Simulation summary

compound & symmetry & case & method & remark & calculated band gap [eV] \\
\hline
Nb2Mo2O11 & R-3m & - & HSE12 & - & 4.06 \\
Tl2VCl6 & Fm-3m & - & SCAN+rVV10 & doubtful: the cell's symmetry or starting geometry may have kept it from a lower structure & 0.00 \\
Cs2La4Cu4S9 & C2/m & - & hybrid DFT (HSE06) & - & 1.37 \\
As$_{2}$Br$_{2}$MoW & P3m1 & -1% isotropic strain within the (0001) plane & DSH & - & 0.93 \\